## TiTe (titanium monotelluride) (Pnma, no. 62)
r²SCAN results
computed band gap in the presence of spin-orbit coupling: 0.00 eV

## MoAu2 (P6/mmm, no. 191)
EAM (force field) results
bulk modulus: 178 GPa

## CsSrCdBr5 (C2/c, no. 15)
r2SCAN+rVV10 results
computed direct gap E_g^dir: 3.96 eV

## LaYLu2O6 (Pmn21, no. 31)
MACE-MPA-0 (machine-learned potential) results
volume: 14.1 Å3/atom